Na$_3$DyI$_6$ (C2, no. 5) was studied in r2SCAN+rVV10, where its m$_e$* at 11° from the (100) plane normal equals 1.2 m_0, its conduction-band effective mass at 11° from the c axis equals 1.5 m_0 and its m$_e$*[010] equals 1.6 m_0.